{"compound": "NaCl-type LaAs", "method": "rVV10", "cell volume [Å³]": 242.0, "number of atoms in the cell": 8, "volume per atom [Å³]": 30.26}
{"compound": "Ti6MgAlC2", "space_group": "P4/mmm", "method": "MACE-MPA-0 (machine-learned potential)", "cell volume (Z = 1) [Å³]": 147.7}